Calculated properties

Formula	Symmetry	Method	Result
Co2In2ZrTeO10	P21	r2SCAN+U+rVV10	total magnetic moment per formula unit 0.00 μB
Na3InS3	C2/c	r2SCAN+rVV10	net magnetic moment 0.00 μB/formula unit
Cr4GeS8	F-43m	r²SCAN	total magnetic moment per formula unit 0.00 μB
TaRuCoNi	Pmmm	r2SCAN+SOC	total spin moment per formula unit 1.43 μB